Calculated properties

According to r2SCAN, Ti3SbH [Pm-3m] has a net spin moment of 0.0 Bohr magnetons per atom. According to r2SCAN, LiNb3Cl8 [Cmce] has a distance to the convex hull of 0.0 meV atom⁻¹, an atomization energy per atom of 4.24 eV/atom and a density ρ of 3.27 g cm⁻³. According to r2SCAN+rVV10, BiPaS4 [P2/m] has a S 3p orbital occupancy per atom of 4.4 and a S 3p-band center vs. VBM (occupied states) of -1.74 eV. According to r2SCAN, AgCd2InSe4 [I-42m] has a compression modulus of 52 GPa. According to GW (G0W0 from r2SCAN), Ba2LaTaO6 [C2/m] has a theoretical E_g^dir of 5.67 eV, a Z factor at the valence band edge of 0.76, a spectral weight of the quasiparticle peak at the CBM of 0.82, a theoretical E_g^SOC of 5.54 eV and a theoretical direct gap E_g,dir with spin-orbit coupling included of 5.67 eV. At the HSE06 level, La2Co4SbAs3 [Amm2] (remark: doubtful: the cell isn't fully relaxed) shows a net spin moment of 0.7 Bohr magnetons per atom. At the r2SCAN level, Sc2IrGa2 [P4/mbm] shows a N(E_F) with SOC of 0.50 per eV per atom. At the G0W0 from r2SCAN level, ScNbRu2 [Fm-3m] shows a τ_e at 2 eV (G₀W₀) of 11.5 fs, a single-shot GW inelastic MFP of excited electrons at 2 eV of 3.4 nm, a single-shot GW inelastic MFP of excited electrons at 5 eV of 1.0 nm, a quasihole lifetime at 2 eV from one-shot GW of 20.6 fs and an inelastic scattering length of holes at 2 eV in the G0W0 approximation of 7.6 nm. At the r2SCAN level, the (11-22) surface of Zr5AlSn3 [P63/mcm] shows a workfunction of 4.0 eV. According to r2SCAN, AgGaO2 [R3m] has an upper limit of the energy barrier to polarisation reversal of 81.2 meV atom⁻¹, an upper bound to the double-well depth of the polar distortion of -81.2 meV atom⁻¹ and a nonpolar reference energy per atom above the polar state of -81.2 meV atom⁻¹. At the r2SCAN level, Zr2Ta2WC5 [C2/m] shows an a-axis lattice constant of 10.62 angstrom, a unit-cell parameter b of 3.201 angstrom and a lattice parameter c of 7.852 angstrom. At the r2SCAN+U level, BaMn3O6 [C2/m] shows a Ba-5d N(E_F) per eV per Ba atom of 0.004, a Mn-3d N(E_F) per eV per Mn atom of 0.20 and an O-2p N(E_F) per eV per O atom of 0.10. According to r2SCAN, Sr2AcSbO6 [P2_1/c] has an electron effective mass m_e* along the b direction of 0.40 m_0, an electron m* at 2° relative to the a axis of 0.41 m_0 and an electron effective mass at 2° from c* of 0.42 m_0. At the MS2 level, monazite-type LaVO4 shows an enthalpy of formation of -3.1 eV/atom. According to r2SCAN, Sr2PdP2 [C2/m] has a real part of the relative permittivity at 633 nm of 6.8 and an ε_2 at 633 nm of 8.3. At the r2SCAN+rVV10 with HSE06 band edges level, CaFe2O4-type SrIn2O4(100) covered by tetragonal CuAl2(211) (remark: this method failed a lab check: a barrier's change between two metals on one substrate) shows an n-type SBH of 0.09 eV and a p-type SBH of 3.40 eV.